According to HSE06+D3, C7H12 (P-1) has a volume of the unit cell (Z = 2) of 296.0 Å³ and a volume per atom of 7.790 Å³.
At the r2SCAN level, BaSr3Sn4O12 (Pm) shows a volume of the conventional unit cell of 270.2 Å³ and a number of formula units Z of 1.
According to r2SCAN+rVV10, tetragonal caesium lead chloride has a conventional cell volume of 346.6 Å³ and a number of formula units Z of 2.
At the PBEsol level, Li2RhO2F (P-3m1) shows a unit cell volume (Z = 1) of 54.53 Å³.
At the PBE+D3(BJ) level, Ga4Sb3P (P-43m) shows a conventional cell volume of 211.7 Å³, a number of formula units Z of 1 and a volume per atom of 26.46 Å³.
According to PBEsol, LaFeGa2Al4 (P4/mmm) has a conventional cell volume of 142.7 Å³ and a number of formula units Z of 1.
According to r2SCAN, Nb2MoOs (Fm-3m) has a unit-cell volume (Z = 4) of 260.5 Å³.
At the PBEsol level, Zr3Ti6CN2 (C2/m) shows a unit cell volume (Z = 2) of 358.6 Å³.
According to r2SCAN, Tm5Pb2Ge2 (Cmce) has a volume of the conventional unit cell (36 atoms) of 923.4 Å³ and a volume per atom of 25.65 Å³.
According to r2SCAN+rVV10, zinc diphosphide (ZnP2) (C2/c) has a volume of the conventional unit cell (48 atoms) of 901.4 Å³.
At the PBEsol level, CuNiAuZn (F-43m) shows a volume of the conventional unit cell of 209.0 Å³ and a number of formula units Z of 4.
According to r2SCAN, SrZn2P2 (P-3m1) has a volume of the conventional unit cell (5 atoms) of 102.4 Å³ and a volume per atom of 20.48 Å³.
At the SevenNet-0 (machine-learned potential) level, lanthanum scandium oxide (LaScO3) (P3m1) shows a unit cell volume of 71.28 Å³ and a number of formula units Z of 1.
According to PBEsol, Cu2MgO4 (Fd-3m) has a unit cell volume (56 atoms) of 572.9 Å³.
At the r2SCAN level, Nb4WRh (P2/m) shows a unit cell volume of 202.6 Å³, a number of atoms in the cell of 12 and a volume per atom of 16.88 Å³.
At the r2SCAN level, SrMnSb2 (P4/nmm) shows a cell volume (Z = 2) of 227.4 Å³.
At the PBEsol level, VFe2 (Immm) (remark: doubtful) shows a cell volume of 68.48 Å³, a number of atoms in the cell of 6 and a volume per atom of 11.41 Å³.
According to N12, ZrNi2Hg3 (P6/mmm) has a cell volume of 110.4 Å³, a number of formula units Z of 1 and a volume per atom of 18.39 Å³.
According to MACE-MPA-0 (machine-learned potential), Hf3SiO8 (P-4m2) has a conventional cell volume of 130.2 Å³ and a number of atoms in the cell of 12.
According to r2SCAN, hexagonal niobium diboride has a unit cell volume (3 atoms) of 28.03 Å³.
At the r2SCAN+rVV10 level, CsGeF3 (R3m) shows a unit cell volume (hexagonal axes) of 304.9 Å³ and a number of atoms in the cell of 15.
At the PBE level, cubic perovskite caesium manganese fluoride (remark: not the ground state) shows a unit cell volume (Z = 1) of 84.59 Å³.
According to r2SCAN+rVV10, HgIn2Ga2Cl6 (P-1) has a unit cell volume (Z = 1) of 314.6 Å³.
At the PBE level, LuNiTl4 (Cmcm) shows a unit cell volume of 613.0 Å³ and a number of atoms in the cell of 24.